DFT results

[r2SCAN+rVV10 with HSE06 band edges] chalcopyrite-type ZnSnSb2(110)/hexagonal SrCuAs(10-10) interface: valence band offset ΔEv (positive if lower in SrCuAs) = -0.116 eV, conduction band offset ΔEc (positive if lower in SrCuAs) = -0.279 eV
[r2SCAN+rVV10 with HSE06 band edges] tetragonal SnO(001)/triclinic CaGe2O5(010) interface: valence band offset ΔEv (positive if lower in CaGe2O5) = 4.56 eV, conduction band offset ΔEc (positive if lower in CaGe2O5) = 0.13 eV